When ZnPt3O6 [Cmmm] is calculated with HSE06+SOC, the a-axis electrical conductivity per relaxation time σ/τ of the undoped material at 600 K is 9.4e-05 ×10¹⁸ per Ω m s, the a-axis electrical conductivity per relaxation time σ/τ of the undoped material at 900 K is 0.0051 ×10¹⁸ per Ω m s, the relaxation-time-normalized electrical conductivity of the undoped crystal parallel to the b axis at 600 K is 0.00015 ×10¹⁸ per Ω m s, the relaxation-time-normalized electrical conductivity of the undoped crystal parallel to the b axis at 900 K is 0.0073 ×10¹⁸ per Ω m s, the ratio of c-axis electrical conductivity to relaxation time at 600 K without doping is 0.00076 ×10¹⁸ per Ω m s and the ratio of c-axis electrical conductivity to relaxation time at 900 K without doping is 0.058 ×10¹⁸ per Ω m s.

We ran r²SCAN+SOC on In2GeSe [I-42d] (remark: The undoped crystal's own electrons and holes change the coefficient by 10 μV/K or more up to 10¹⁸ per cm³ at 300 K, up to 10¹⁹ at 600 K and up to 10²⁰ at 900 K, and the second set's often at heavier doping and lower temperature too. Those values, of which some even have their sign reversed, hang on the gap, and on giving electrons and holes the same relaxation time. r2SCAN usually makes a gap too narrow. HSE06 gives these bands a gap of 0.43 eV) and found that its a-axis electrical conductivity per relaxation time σ/τ of the undoped material at 300 K is 0.070 ×10¹⁸ per Ω m s, its a-axis electrical conductivity per relaxation time σ/τ of the undoped material at 600 K is 0.64 ×10¹⁸ per Ω m s, its a-axis electrical conductivity per relaxation time σ/τ of the undoped material at 900 K is 1.7 ×10¹⁸ per Ω m s, its ratio of c-axis electrical conductivity to relaxation time at 300 K without doping is 0.069 ×10¹⁸ per Ω m s, its ratio of c-axis electrical conductivity to relaxation time at 600 K without doping is 0.63 ×10¹⁸ per Ω m s and its ratio of c-axis electrical conductivity to relaxation time at 900 K without doping is 1.6 ×10¹⁸ per Ω m s.

We ran r²SCAN+SOC on Y2CH2 [P-3m1] (remark: The undoped crystal's own electrons and holes change the coefficient by 10 μV/K or more up to 10²⁰ per cm³ at 300 K, up to 10²⁰ at 600 K and up to 10²⁰ at 900 K, and the second set's often at heavier doping and lower temperature too. Those values, of which some even have their sign reversed, hang on the overlap, and on giving electrons and holes the same relaxation time. r2SCAN can close a real gap. HSE06 gives these bands no gap) and found that its a-axis electrical conductivity per relaxation time σ/τ of the undoped material at 300 K is 25 ×10¹⁸ per Ω m s, its a-axis electrical conductivity per relaxation time σ/τ of the undoped material at 600 K is 26 ×10¹⁸ per Ω m s, its a-axis electrical conductivity per relaxation time σ/τ of the undoped material at 900 K is 28 ×10¹⁸ per Ω m s, its ratio of c-axis electrical conductivity to relaxation time at 300 K without doping is 36 ×10¹⁸ per Ω m s, its ratio of c-axis electrical conductivity to relaxation time at 600 K without doping is 38 ×10¹⁸ per Ω m s and its ratio of c-axis electrical conductivity to relaxation time at 900 K without doping is 42 ×10¹⁸ per Ω m s.

When Cd3ZnTe4 [P-43m] is calculated with HSE06+SOC, the undoped electrical conductivity over relaxation time at 900 K is 0.00069 ×10¹⁸ per Ω m s.

When Zr2FePtSb2 [I-42d] is calculated with r²SCAN+SOC (remark: The undoped crystal's own electrons and holes change the coefficient by 10 μV/K or more up to 10¹⁸ per cm³ at 900 K, and the second set's often at heavier doping and lower temperature too. Those values hang on the gap, and on giving electrons and holes the same relaxation time. HSE06 gives these bands a gap of 1.54 eV), the undoped electrical conductivity over relaxation time at 600 K is 0.00018 ×10¹⁸ per Ω m s and the undoped electrical conductivity over relaxation time at 900 K is 0.015 ×10¹⁸ per Ω m s.

When CuAlHfS4 [Imma] is calculated with r²SCAN+SOC (remark: The undoped crystal's own electrons and holes change the coefficient by 10 μV/K or more up to 10¹⁹ per cm³ at 600 K and up to 10²⁰ at 900 K, and the second set's often at heavier doping and lower temperature too. Those values, of which some even have their sign reversed, hang on the gap, and on giving electrons and holes the same relaxation time. r2SCAN usually makes a gap too narrow. HSE06 gives these bands a gap of 1.08 eV), the undoped electrical conductivity over relaxation time at 300 K is 0.0010 ×10¹⁸ per Ω m s, the undoped electrical conductivity over relaxation time at 600 K is 0.12 ×10¹⁸ per Ω m s and the undoped electrical conductivity over relaxation time at 900 K is 0.78 ×10¹⁸ per Ω m s.

When BiSbTe3 [P2/m] is calculated with HSE06+SOC, the undoped electrical conductivity over relaxation time at 300 K is 0.30 ×10¹⁸ per Ω m s, the undoped electrical conductivity over relaxation time at 600 K is 2.5 ×10¹⁸ per Ω m s and the undoped electrical conductivity over relaxation time at 900 K is 6.0 ×10¹⁸ per Ω m s.

We ran HSE06+SOC on Sb4S3 [R-3m] and found that its a-axis electrical conductivity per relaxation time σ/τ of the undoped material at 300 K is 42 ×10¹⁸ per Ω m s, its a-axis electrical conductivity per relaxation time σ/τ of the undoped material at 600 K is 40 ×10¹⁸ per Ω m s and its a-axis electrical conductivity per relaxation time σ/τ of the undoped material at 900 K is 38 ×10¹⁸ per Ω m s.

We ran r²SCAN+SOC on Ba3Si4P6 [P21/m] (remark: The undoped crystal's own electrons and holes change the coefficient by 10 μV/K or more up to 10¹⁹ per cm³ at 900 K, and the second set's often at heavier doping and lower temperature too. Those values hang on the gap, and on giving electrons and holes the same relaxation time. r2SCAN usually makes a gap too narrow. HSE06 gives these bands a gap of 1.08 eV) and found that its undoped electrical conductivity over relaxation time along the best-conducting direction at 600 K is 0.0096 ×10¹⁸ per Ω m s, its undoped electrical conductivity over relaxation time along the best-conducting direction at 900 K is 0.18 ×10¹⁸ per Ω m s, its relaxation-time-normalized conductivity at 600 K (undoped, second-highest principal value) is 0.0033 ×10¹⁸ per Ω m s, its relaxation-time-normalized conductivity at 900 K (undoped, second-highest principal value) is 0.059 ×10¹⁸ per Ω m s, its undoped σ/τ along the least conducting axis at 600 K is 0.0030 ×10¹⁸ per Ω m s and its undoped σ/τ along the least conducting axis at 900 K is 0.041 ×10¹⁸ per Ω m s.

When Ag2AlBO4 [I-4] is calculated with r²SCAN+SOC (remark: The undoped crystal's own electrons and holes change the coefficient by 10 μV/K or more up to 10¹⁸ per cm³ at 900 K, and the second set's often at heavier doping and lower temperature too. Those values hang on the gap, and on giving electrons and holes the same relaxation time. r2SCAN usually makes a gap too narrow. HSE06 gives these bands a gap of 2.44 eV; The holes are so heavy that they may hop rather than move in bands, which the calculation assumes), the undoped electrical conductivity over relaxation time at 900 K is 0.0083 ×10¹⁸ per Ω m s.

We ran r²SCAN+SOC on PbTe2 [Pa-3] (remark: The undoped crystal's own electrons and holes change the coefficient by 10 μV/K or more up to 10¹⁹ per cm³ at 300 K, up to 10¹⁹ at 600 K and up to 10²⁰ at 900 K, and the second set's often at heavier doping and lower temperature too. Those values hang on the gap, and on giving electrons and holes the same relaxation time. r2SCAN can close a real gap. HSE06 gives these bands no gap) and found that its undoped electrical conductivity over relaxation time at 300 K is 0.65 ×10¹⁸ per Ω m s, its undoped electrical conductivity over relaxation time at 600 K is 2.8 ×10¹⁸ per Ω m s and its undoped electrical conductivity over relaxation time at 900 K is 5.9 ×10¹⁸ per Ω m s.

When CrN2 [P-6m2] is calculated with r²SCAN+SOC (remark: The undoped crystal's own electrons and holes change the coefficient by 10 μV/K or more up to 10¹⁸ per cm³ at 600 K and up to 10¹⁹ at 900 K, and the second set's often at heavier doping and lower temperature too. Those values hang on the gap, and on giving electrons and holes the same relaxation time. r2SCAN usually makes a gap too narrow. HSE06 gives these bands a gap of 0.47 eV), the a-axis electrical conductivity per relaxation time σ/τ of the undoped material at 300 K is 4.8e-05 ×10¹⁸ per Ω m s, the a-axis electrical conductivity per relaxation time σ/τ of the undoped material at 600 K is 0.030 ×10¹⁸ per Ω m s, the a-axis electrical conductivity per relaxation time σ/τ of the undoped material at 900 K is 0.35 ×10¹⁸ per Ω m s, the ratio of c-axis electrical conductivity to relaxation time at 300 K without doping is 5.5e-05 ×10¹⁸ per Ω m s, the ratio of c-axis electrical conductivity to relaxation time at 600 K without doping is 0.035 ×10¹⁸ per Ω m s and the ratio of c-axis electrical conductivity to relaxation time at 900 K without doping is 0.43 ×10¹⁸ per Ω m s.

When InMo3Se3 [P63/m] is calculated with r²SCAN+SOC (remark: The undoped crystal's own electrons and holes change the coefficient by 10 μV/K or more up to 10²⁰ per cm³ at 300 K, up to 10²⁰ at 600 K and up to 10²⁰ at 900 K, and the second set's often at heavier doping and lower temperature too. Those values, of which some even have their sign reversed, hang on the overlap, and on giving electrons and holes the same relaxation time. r2SCAN can close a real gap. HSE06 gives these bands no gap), the a-axis electrical conductivity per relaxation time σ/τ of the undoped material at 300 K is 0.52 ×10¹⁸ per Ω m s, the a-axis electrical conductivity per relaxation time σ/τ of the undoped material at 600 K is 0.51 ×10¹⁸ per Ω m s, the a-axis electrical conductivity per relaxation time σ/τ of the undoped material at 900 K is 0.57 ×10¹⁸ per Ω m s, the ratio of c-axis electrical conductivity to relaxation time at 300 K without doping is 170 ×10¹⁸ per Ω m s, the ratio of c-axis electrical conductivity to relaxation time at 600 K without doping is 190 ×10¹⁸ per Ω m s and the ratio of c-axis electrical conductivity to relaxation time at 900 K without doping is 190 ×10¹⁸ per Ω m s.

When LuBiO4 [P21/c] is calculated with r²SCAN+SOC (remark: The undoped crystal's own electrons and holes change the coefficient by 10 μV/K or more up to 10¹⁹ per cm³ at 900 K, and the second set's often at heavier doping and lower temperature too. Those values, of which some even have their sign reversed, hang on the gap, and on giving electrons and holes the same relaxation time. r2SCAN usually makes a gap too narrow. HSE06 gives these bands a gap of 2.15 eV; The holes are so heavy that they may hop rather than move in bands, which the calculation assumes), the undoped electrical conductivity over relaxation time at 900 K is 0.015 ×10¹⁸ per Ω m s.

We ran r²SCAN+SOC on dysprosium diselenide (DySe2) [P4/nmm] (remark: The undoped crystal's own electrons and holes change the coefficient by 10 μV/K or more up to 10²⁰ per cm³ at 300 K, up to 10²¹ at 600 K and up to 10²¹ at 900 K, and the second set's often at heavier doping and lower temperature too. Those values hang on the overlap, and on giving electrons and holes the same relaxation time. r2SCAN can close a real gap) and found that its undoped electrical conductivity over relaxation time at 300 K is 590 ×10¹⁸ per Ω m s, its undoped electrical conductivity over relaxation time at 600 K is 590 ×10¹⁸ per Ω m s and its undoped electrical conductivity over relaxation time at 900 K is 590 ×10¹⁸ per Ω m s.

When Cd4ZnO5 [I4] is calculated with r²SCAN+SOC (remark: The undoped crystal's own electrons and holes change the coefficient by 10 μV/K or more up to 10¹⁹ per cm³ at 300 K, up to 10²⁰ at 600 K and up to 10²⁰ at 900 K, and the second set's often at heavier doping and lower temperature too. Those values, of which some even have their sign reversed, hang on the gap, and on giving electrons and holes the same relaxation time. r2SCAN usually makes a gap too narrow. HSE06 gives these bands a gap of 1.05 eV), the undoped electrical conductivity over relaxation time at 300 K is 0.072 ×10¹⁸ per Ω m s, the undoped electrical conductivity over relaxation time at 600 K is 1.3 ×10¹⁸ per Ω m s and the undoped electrical conductivity over relaxation time at 900 K is 3.9 ×10¹⁸ per Ω m s.